Simulation summary

Q: What does PBEsol give for mercury polonide in P3$_1$21, #152?
A: The unit cell volume is 191.3 Å³ and the number of atoms in the cell is 6.

Task: estimate the GFN1-xTB (tight binding) result for diamond-cubic germanium.
Answer: unit cell volume 195.1 Å³, number of atoms in the cell 8 and volume per atom 24.38 Å³

Q: What does PBE give for PtNi$_3$Si$_4$ in Pm, #6?
A: The unit cell volume is 104.7 Å³, the number of formula units Z is 1 and the volume per atom is 13.08 Å³.

Q: What does PET-OMAD-S (machine-learned potential) give for Hf4In in Immm?
A: The unit cell volume is 215.3 Å³, the number of formula units Z is 2 and the volume per atom is 21.53 Å³.

Task: estimate the r2SCAN+rVV10 result for NbNiSe$_2$ in Pmna, #53.
Answer: unit cell volume 309.8 Å³ and number of formula units Z 4

Q: What does PET-OMAD-S (machine-learned potential) give for Sn$_2$Si in I4$_1$/amd, #141?
A: The unit cell volume (Z = 4) is 274.9 Å³.

Q: What does PBEsol give for ilmenite-type MnNiO$_3$?
A: The unit cell volume (hexagonal axes, 30 atoms) is 270.2 Å³ and the volume per atom is 9.007 Å³.

Task: estimate the r2SCAN+rVV10 result for Li2CaTiO4 in I-42m.
Answer: unit cell volume (16 atoms) 175.0 Å³ and volume per atom 10.94 Å³

Q: What does PBEsol give for Sc$_5$As$_4$S in Immm, #71?
A: The unit cell volume is 386.8 Å³ and the number of atoms in the cell is 20.

Task: estimate the rVV10 result for ZrWS3Te in P3m1.
Answer: unit cell volume (6 atoms) 136.2 Å³

Task: estimate the PBE result for VWN in P4/nmm, #129.
Answer: unit cell volume 67.17 Å³ and number of formula units Z 2

Task: estimate the PBEsol result for CaLuCuS$_3$ in Cmcm, #63.
Answer: unit cell volume 461.4 Å³ and number of atoms in the cell 24

Q: What does r2SCAN give for LaLu$_2$NbO$_7$ in Cmcm, #63 (remark: doubtful: the cell isn't fully relaxed)?
A: The unit cell volume (Z = 4) is 587.8 Å³.

Task: estimate the rev-vdW-DF2 result for Mo$_2$SSe$_3$ in Pm, #6.
Answer: unit cell volume 121.8 Å³ and number of formula units Z 1

Q: What does PBE+D3(BJ) give for HfSSe in P2$_1$/m, #11?
A: The unit cell volume (Z = 2) is 138.2 Å³ and the volume per atom is 23.03 Å³.

Q: What does SevenNet-l3i5 (machine-learned potential) give for Rh$_2$CoPt$_3$ in Cmmm, #65?
A: The unit cell volume is 174.4 Å³ and the number of atoms in the cell is 12.

Q: What does PBE give for GaYN$_2$ in P4/mmm, #123?
A: The unit cell volume is 51.45 Å³, the number of atoms in the cell is 4 and the volume per atom is 12.86 Å³.

Task: estimate the GFN1-xTB (tight binding) result for Cu$_2$ZnI$_2$Cl$_2$ in Cmm2, #35.
Answer: unit cell volume (14 atoms) 390.0 Å³ and volume per atom 27.85 Å³

Task: estimate the r2SCAN result for ZrNbRh$_6$ in Fm$\bar{3}$m, #225.
Answer: unit cell volume 473.0 Å³ and number of formula units Z 4

Q: What does LDA give for InTe in P63/mmc?
A: The unit cell volume is 276.0 Å³ and the number of formula units Z is 4.

Task: estimate the r2SCAN result for SrBi$_2$S$_6$ in P$\bar{3}$1m, #162.
Answer: unit cell volume (Z = 1) 253.6 Å³ and volume per atom 28.17 Å³

Q: What does LDA give for MgCu2GeTe2Se2 in Fmm2?
A: The unit cell volume is 777.2 Å³, the number of atoms in the cell is 32 and the volume per atom is 24.29 Å³.

Q: What does PBE+D3(BJ) give for Tl$_2$Ga$_2$Se$_3$Te in P3m1, #156?
A: The unit cell volume is 229.0 Å³, the number of formula units Z is 1 and the volume per atom is 28.63 Å³.

Q: What does r2SCAN give for CdGeSe2 in P4/mmm?
A: The unit cell volume (Z = 1) is 90.37 Å³ and the volume per atom is 22.59 Å³.

Q: What does GFN1-xTB (tight binding) give for CSi7 in Pmm2?
A: The unit cell volume (Z = 1) is 150.5 Å³.

Task: estimate the r2SCAN result for Gd$_3$Pd$_7$P$_4$ in C2/m, #12.
Answer: unit cell volume 472.1 Å³ and number of atoms in the cell 28

Task: estimate the r2SCAN result for CaZnP$_2$O$_7$ in C2, #5.
Answer: unit cell volume (22 atoms) 256.1 Å³

Task: estimate the PBEsol result for Cs$_4$TaNb$_3$N$_8$ in P$\bar{4}$, #81.
Answer: unit cell volume (16 atoms) 329.6 Å³

Q: What does HSE06+D3 give for K$_2$LiAlP$_2$ in Ibam, #72?
A: The unit cell volume (Z = 4) is 510.2 Å³ and the volume per atom is 21.26 Å³.

Task: estimate the WC result for BaGa$_2$HfO$_6$ in R$\bar{3}$, #148.
Answer: unit cell volume (hexagonal axes, Z = 3) 452.0 Å³

Q: What does PBEsol give for YCo6Ge6 in P6/mmm?
A: The unit cell volume is 172.8 Å³ and the number of formula units Z is 1.

Task: estimate the PBEsol result for K$_2$S$_2$O$_5$ in P2$_1$/m, #11.
Answer: unit cell volume (18 atoms) 318.9 Å³